DFT results

DFT (r2SCAN) run on Ga6 Ru1 Y2 in No. 164 finished: mean Bader basin volume (Y) = 15.8 Å³, mean Bader basin volume (Ru) = 21.0 Å³, mean Bader basin volume (Ga) = 18.5 Å³
DFT (r2SCAN) run on ZrZn11 in I41/amd finished: mean Bader basin volume (Zr) = 17.7 Å³, mean Bader basin volume (Zn) = 14.4 Å³
DFT (r2SCAN) run on Au1 Mg3 Zn2 in No. 123 finished: mean Bader basin volume (Mg) = 6.1 Å³, mean Bader basin volume (Au) = 31.1 Å³, mean Bader basin volume (Zn) = 27.5 Å³
DFT (r2SCAN) run on Hf2 Ir1 Mn1 in No. 225 finished: mean Bader basin volume (Hf) = 12.9 Å³, mean Bader basin volume (Mn) = 15.3 Å³, mean Bader basin volume (Ir) = 24.9 Å³
DFT (r2SCAN) run on V5Ga4 in I4/mmm finished: mean Bader basin volume (V) = 12.1 Å³, mean Bader basin volume (Ga) = 16.4 Å³
DFT (r2SCAN) run on ordered Ba0.5Sr0.5CeO3 in No. 11 finished: mean Bader basin volume (Ba) = 23.5 Å³, mean Bader basin volume (Sr) = 17.9 Å³, mean Bader basin volume (Ce) = 15.6 Å³, mean Bader basin volume (O) = 15.5 Å³
DFT (r2SCAN) run on Na2 Np1 O5 Rb1 in No. 71 finished: mean Bader basin volume (Rb) = 25.9 Å³, mean Bader basin volume (Na) = 9.1 Å³, mean Bader basin volume (Np) = 13.0 Å³, mean Bader basin volume (O) = 17.2 Å³
DFT (r2SCAN) run on Ir3 Pt3 Zr10 in No. 189 finished: mean Bader basin volume (Zr) = 15.2 Å³, mean Bader basin volume (Ir) = 27.2 Å³, mean Bader basin volume (Pt) = 26.6 Å³